Formula; Symmetry; System; Method; Surface energy σ [J/m²]
PtY3; Pnma; (0 2 1)-oriented surface; DFT (r2SCAN); 1.12
CaPb2UO6; P21/c; (010) surface; DFT (r2SCAN); 0.62
double perovskite CdBa2TeO6; -; (1 1 0)-oriented surface, 5.9 Å film; DFT (r2SCAN); 1.10
Sn2InSb; Pmmn; (0 1 2)-oriented surface; r2SCAN+rVV10; 0.72